When Cs1 Ga4 Pt1 Si2 (space group P4/mmm) is calculated with DFT-r2SCAN, the unit cell volume (Z = 1) is 183.7 Å³ and the volume per atom is 22.96 Å³.
We ran DFT-PBEsol on C1 O1 Zr4 (space group P2/m) and found that its volume of the conventional unit cell (6 atoms) is 97.24 Å³.